First-principles data

[DFT (PBE)] Ba2SrIrO6 (space group No. 12): crystal density = 6.74 g/cm³, signed distance to the hull of all other phases (positive above) = -80 meV per atom, E_coh per atom = 5.23 eV/atom
[r2SCAN meta-GGA] Na2MgThO4 (space group P2/m): crystal density = 5.61 g/cm³, E_coh per atom = 5.38 eV/atom
[rev-vdW-DF2] K2PdF4 (space group No. 12): crystal density = 3.56 g/cm³, signed distance to the hull of all other phases (positive above) = -22 meV per atom
[r2SCAN meta-GGA] LiFeS2 (space group No. 1): crystal density = 2.65 g/cm³, signed distance to the hull of all other phases (positive above) = 34 meV per atom, E_coh per atom = 3.95 eV/atom